{"formula": "amorphous Ge30Te40Se30", "xc": "r2SCAN+rVV10", "remark": "a learned potential made the glass; this method failed its lab check; its conductivities tend to be low", "Allen-Feldman thermal conductivity at 300 K [W/mK]": 0.128, "300 K thermal diffusivity [mm²/s]": 0.106}
{"formula": "amorphous silicon magnesium lanthanum oxide (Mg/(Si+Mg+La) = 0.26, La/(Si+Mg+La) = 0.08)", "xc": "r2SCAN+rVV10", "remark": "a learned potential made the glass; this method failed its lab check; its conductivities tend to be low", "Allen-Feldman thermal conductivity at 300 K [W/mK]": 0.865, "300 K thermal diffusivity [mm²/s]": 0.436}
{"formula": "amorphous titanium tungsten silicon niobium oxide (W/(Ti+W+Si+Nb) = 0.22, Si/(Ti+W+Si+Nb) = 0.15, Nb/(Ti+W+Si+Nb) = 0.12)", "xc": "r2SCAN+rVV10", "remark": "a learned potential made the glass; this method failed its lab check; its conductivities tend to be low", "Allen-Feldman thermal conductivity at 300 K [W/mK]": 0.819, "300 K thermal diffusivity [mm²/s]": 0.370}
{"formula": "amorphous Ga46Sn44Zn10 oxide", "xc": "r2SCAN+rVV10", "remark": "a learned potential made the glass; this method failed its lab check; its conductivities tend to be low", "Allen-Feldman thermal conductivity at 300 K [W/mK]": 0.874, "300 K thermal diffusivity [mm²/s]": 0.338}